Formula  Space group  Theory  Result
K2Li2SrP2  R-3m  PET-MAD-S 1.6 (machine-learned potential)  unit cell volume (hexagonal axes, Z = 3) 666.0 Å³
In6SbAs4P  Cm  GFN1-xTB (tight binding)  conventional cell volume (Z = 2) 688.8 Å³
V6FeIr  #200  r²SCAN  volume of the conventional unit cell (Z = 1) 104.3 Å³
K2NaSbO4  #82  PBEsol+D3  conventional cell volume (16 atoms) 282.0 Å³
Ge2Si  #4  r²SCAN  volume of the conventional unit cell (Z = 4) 239.6 Å³
Mn2AuGa  #123  PBEsol  conventional cell volume 58.03 Å³; number of atoms in the cell 4
NaAlSnTe2Se2  C2  MS1  volume of the unit cell 476.6 Å³; number of atoms in the cell 14; volume per atom 34.04 Å³
shandite (Ni3Pb2S2)  -  r²SCAN  conventional cell volume (hexagonal axes, Z = 3) 373.4 Å³